Computed values

DFT (r2SCAN) predicts that a-TiAlB (atomic ratio Ti:Al:B = 67:23:10) (remark: a learned potential made the glass) has a density of 4.146 g/cm³, a mean coordination of 11.9, a mean bond length of 2.798 Å and a formation energy of -0.186 eV/atom.